- Al2Sc2YN5 [R3m]: SevenNet-0 (machine-learned potential) unit cell volume (hexagonal axes, Z = 3) 328.8 Å³
- Ti7ScNiLu15O40 [P1]: r2SCAN unit cell volume 880.0 Å³, number of formula units Z 1
- PtZrSSe3 [Pm]: MACE-MPA-0+D3(BJ) (machine-learned potential) unit cell volume (6 atoms) 132.0 Å³, volume per atom 22.00 Å³
- MgSiSb2O8 [Amm2]: r2SCAN unit cell volume 299.4 Å³, number of formula units Z 2, volume per atom 12.47 Å³